Calculated properties

Crystal	Symmetry	Theory	Conventional cell volume (Z = 2) [Å³]
LaSc3I4Br4	Cm	r2SCAN+D3(BJ)-ATM	775.2